Calculated properties

Task: estimate the MACE-MPA-0 (machine-learned potential) result for Sn4MgS5 [R-3m] (on the lattice of Pb4MgS5).
Answer: lowest optical-branch frequency at the BZ center (negative for an imaginary mode) -71.20 cm-1

Q: What does GGA-PBEsol give for AuAgPb<sub>4</sub> [#123]?
A: The lowest optical-branch frequency at the BZ center (negative for an imaginary mode) is 35.25 cm-1.

Q: What does HSE give for MgZnGe [#194]?
A: The lowest optical-branch frequency at the BZ center (negative for an imaginary mode) is -90.63 cm-1.

Q: What does r²SCAN give for Cu<sub>2</sub>In [#63] (at 8 gigapascals)?
A: The lowest optical-branch frequency at the BZ center (negative for an imaginary mode) is 91.54 cm-1.

Task: estimate the r²SCAN result for MgSc2SiN4 [I-42m] (on the lattice of MgGa2SiN4).
Answer: lowest optical-branch frequency at the BZ center (negative for an imaginary mode) 249.9 cm-1, mean high-frequency relative permittivity 5.365, n<sub>avg</sub> (long-wavelength limit, mean over directions) 2.316 and optical birefringence (extraordinary minus ordinary) 0.049

Q: What does r²SCAN give for MgSiAsP [#24]?
A: The lowest optical-branch frequency at the BZ center (negative for an imaginary mode) is 103.7 cm-1, the mean high-frequency relative permittivity is 8.195 and the n<sub>avg</sub> (long-wavelength limit, mean over directions) is 2.863.

Task: estimate the N12 result for chalcopyrite AgGaS<sub>2</sub> (under uniaxial strain of +0.75% in the [001] direction).
Answer: lowest optical-branch frequency at the BZ center (negative for an imaginary mode) 42.59 cm-1, mean high-frequency relative permittivity 6.356 and n<sub>avg</sub> (long-wavelength limit, mean over directions) 2.521
Measurements on unstrained AgGaS2 (chalcopyrite, I-42d) find an electronic permittivity of 5.7 and a refractive index of 2.4 (mid-infrared).

Task: estimate the vdW-DF3-opt2 result for PbS2 [P42/mnm].
Answer: lowest optical-branch frequency at the BZ center (negative for an imaginary mode) -88.82 cm-1